Calculated properties

Formula; Symmetry; Case; Functional; Remark; Result
triclinic PrMnGeO5; P-1; -; r²SCAN+U; -; "square root of the per-axis mean-square displacement (MSD) of Pr at 0 K 0.033 Å; square root of the per-axis mean-square displacement (MSD) of Mn at 0 K 0.038 Å; square root of the per-axis mean-square displacement (MSD) of Ge at 0 K 0.035 Å; square root of the per-axis mean-square displacement (MSD) of O at 0 K 0.056 Å"
hexagonal ZrCuIn; P6_3mc; -; DFT (r2SCAN); -; "perceptual lightness L* 75; a* value -2; CIELAB yellow-blue coordinate b* 0.00; CIELAB chroma C* 2"
tetragonal BaGa4Zn3; P4/mmm; -; hybrid DFT (HSE06); -; electronic density of states near the Fermi level (within about 0.2 eV) 0.407 states/eV per atom
crystalline NbTa on amorphous Al2O3 with 7 O/nm² between them; -; -; r²SCAN with HSE06 band edges; "a learned potential made the glass; doubtful"; p-type Schottky barrier height 4.06 eV
orthorhombic ScTiIn; Cmcm; -; DFT (r2SCAN); -; "logarithmic derivative of the magnetic moment with respect to volume 1.23; hydrostatic bulk modulus 80.2 GPa"
monoclinic C5H8BrCuF2NO2; P2_1/m; -; r²SCAN+rVV10; -; "Vzz(Br) 77.3 ×10²¹ V/m²; quadrupole asymmetry parameter for bromine 0.07; abs(CQ) for Br 577 MHz; highest Br NQR frequency 289 MHz"
orthorhombic HfAu4; Pnma; -; DFT (r2SCAN); -; "quadrupole asymmetry parameter for hafnium 0.87; abs(CQ) for Hf 305 MHz; highest Hf NQR frequency 60.1 MHz"
monoclinic V5WRu6; P2/m; -; DFT (r2SCAN); -; "plasma frequency 3.10 eV; root-mean-square Fermi velocity 2.69 ×10⁵ m/s; product of electrical resistivity ρ and carrier mean free path λ 16.0 ×10⁻¹⁶ Ω m²; minimum plasma frequency 2.66 eV; maximum plasma frequency 3.46 eV; electrical resistivity times electron mean free path (ρ·λ) for transport along the best axis 12.3 ×10⁻¹⁶ Ω m²"
tetragonal Ta2Co2AlSb; I-42d; 600 K; DFT (r2SCAN); -; "heat-carrier mean free path (median) 49 nm; median speed of heat-carrying phonons 3.0 km s⁻¹; median lifetime of heat-carrying phonons 15 ps"
a-S43Ge28Te22Se7; -; -; r²SCAN+rVV10; a learned potential made the glass; "isochoric specific heat capacity from harmonic phonons at 500 K 0.356 J g⁻¹ K⁻¹; isochoric specific heat capacity from harmonic phonons at 600 K 0.359 J g⁻¹ K⁻¹"
orthorhombic CrSnF5; Immm; -; r²SCAN+U; -; max. atomic-sphere spin moment ms 2.40 μB
EuIr2Ge2; I4/mmm; on the lattice of CaIr2Ge2; DFT-PBEsol; -; lowest zone-centre optic mode frequency (negative when imaginary) 102.8 cm-1
diamond (carbon); -; V_C-H_i; hybrid DFT (HSE06); v_C–H_i(-3) may not be converged; "(-2/-3) CTL above the VBM 5.28 eV; (-2/-3) CTL below the CBM 0.03 eV"
MgCd4O5; I4/mmm; -; DFT (r2SCAN); -; ΔE(VB1–VB2) 0.00 eV
SrMgGe; Pnma; -; r²SCAN shifted to the HSE06 gap; -; "long-wavelength refractive index 4.00; high-frequency dielectric constant ε∞ 16.0; index of refraction at 589 nm 4.50; static electronic birefringence 0.312; birefringence at a wavelength of 589 nm 0.267; photon energy hν at the 1 per micron onset of direct absorption 0.84 eV"
Sn2S3Se; -; Sb_Se in a sheet, substitution level 1/6; hybrid DFT (HSE06); doubtful; conduction band minimum below the vacuum level 5.62 eV